Simulation summary

Compound  Symmetry  Method  Theoretical direct gap E$_{g}$^dir [eV]  Theoretical band gap with SOC [eV]
Cs$_{2}$ZrSe$_{3}$  Cmcm  HSE  2.14  2.12